Simulation summary

According to r2SCAN, Ni4Au [R-3m] has a density of states within about 0.2 eV of the Fermi level of 1.131 states/eV per atom, a spin polarisation near the Fermi level of -74.25 % and a largest spin moment on one atom of 0.852 μB. At the PBEsol level, TaVCSi [P-3m1] shows a density of states within about 0.2 eV of the Fermi level of 0.469 states/eV per atom, a shear modulus (Hill average) of 112.0 GPa, a Young's modulus (Hill average) of 288.1 GPa, an elastic constant C11 of 319.2 GPa, an elastic constant C12 of 150.7 GPa and an elastic constant C13 of 189.0 GPa. According to PBEsol, Sc3GaO [Pm-3m] has a density of states within about 0.2 eV of the Fermi level of 0.577 states/eV per atom. According to PBEsol, YTi2Co3 [P4/mmm] has a density of states within about 0.2 eV of the Fermi level of 0.926 states/eV per atom, a shear modulus (Hill average) of 54.62 GPa, a Young's modulus (Hill average) of 146.4 GPa, an elastic constant C11 of 234.9 GPa, an elastic constant C12 of 109.7 GPa and an elastic constant C13 of 105.3 GPa. In the lab, UPSe (P4/nmm) shows an ordered moment of 1.4 μB (ZrSiS type, for U). At the HSE06 level, UPSe [P4/nmm] shows a density of states within about 0.2 eV of the Fermi level of 0.270 states/eV per atom, a spin polarisation near the Fermi level of 31.54 % and a largest spin moment on one atom of 1.998 μB. At the HSE06 level, Mo2TiSe3Te3 [Cm] shows a density of states within about 0.2 eV of the Fermi level of 0.190 states/eV per atom. According to LDA, HfMnPt2 [I4/mmm] has a density of states within about 0.2 eV of the Fermi level of 0.712 states/eV per atom, a mean Fermi velocity of 4.024 10⁵ m/s, a spin polarisation near the Fermi level of -51.05 % and a largest spin moment on one atom of 3.291 μB. At the HSE06 level, PdRh2 [Immm] shows a density of states within about 0.2 eV of the Fermi level of 1.201 states/eV per atom and a mean Fermi velocity of 3.769 10⁵ m/s. According to WC, BaMnGa2Ge [P4/mmm] has a density of states within about 0.2 eV of the Fermi level of 0.414 states/eV per atom, a shear modulus (Hill average) of 52.84 GPa, a Young's modulus (Hill average) of 130.1 GPa, an elastic constant C11 of 202.8 GPa, an elastic constant C12 of 17.61 GPa and an elastic constant C13 of 16.29 GPa. At the GAM level, La2TiZnSb2O2 [P-4m2] shows a density of states within about 0.2 eV of the Fermi level of 0.751 states/eV per atom. According to HSEsol, CsKAl2Pb2 [P4mm] (remark: doubtful: the k-mesh, or the interpolation on it, may be too coarse) has a density of states within about 0.2 eV of the Fermi level of 0.096 states/eV per atom. According to rVV10, AsSbOS2 [P4/nmm] has a density of states within about 0.2 eV of the Fermi level of 0.043 states/eV per atom. According to r2SCAN, Mn6FeGaO2 [Fm-3m] has a density of states within about 0.2 eV of the Fermi level of 0.445 states/eV per atom, a spin polarisation near the Fermi level of -43.55 %, a shear modulus (Hill average) of 56.84 GPa, a Young's modulus (Hill average) of 135.2 GPa, an elastic constant C11 of 131.2 GPa and an elastic constant C12 of 43.14 GPa. According to v2-sregTM, RuSi [Pnma] has a density of states within about 0.2 eV of the Fermi level of 0.674 states/eV per atom. At the optPBE-vdW level, BaGe2 [R-3m] (at the lattice parameters of SrGe2) shows a density of states within about 0.2 eV of the Fermi level of 0.181 states/eV per atom and a mean Fermi velocity of 4.023 10⁵ m/s. At the MN15-L level, PdAuSn [F-43m] shows a density of states within about 0.2 eV of the Fermi level of 0.435 states/eV per atom and a mean Fermi velocity of 10.21 10⁵ m/s.